Calculated properties

Crystal  Space group  measured  Functional  Remark  Enthalpy of formation [eV/atom]
RhBr3  P-31c  RhBr3 (C2/m): formation enthalpy = -50 kcal/mol (298 K)  r²SCAN+rVV10  -  -0.56
cubic CuInSn  F-43m, No. 216  -  BLYP  doubtful: it includes the strain energy of another functional's geometry  0.19